DFT results

When KBa4Be4V2O6(BO3)4ICl2 (space group P42nm) is calculated with DFT (PBEsol), the lowest principal piezoelectric d coefficient (E ∥ polar axis) is -1.2 pC/N, the max. thickness-shear k² is 3.5 %, the max. clamped-film piezoelectric constant e31,f is 0.29 C/m2 and the maximum piezoelectric energy-harvesting FOM (e31,f)²/(ε_0ε_r) is 1.0 GPa.